Simulation summary

| compound | symmetry | theory | result |
|---|---|---|---|
| CaPd5Te2 | I4/mmm | PBEsol | unit cell volume (16 atoms) 313.8 Å³; volume per atom 19.61 Å³ |
| fcc cobalt | - | PW91 | volume of the unit cell (4 atoms) 43.88 Å³ |
| LaY2Au3 | Cmmm | r2SCAN | conventional cell volume 291.6 Å³; number of atoms in the cell 12 |
| ZnN₆ | C2 | PBEsol | unit-cell volume (Z = 4) 392.1 Å³; volume per atom 14.00 Å³ |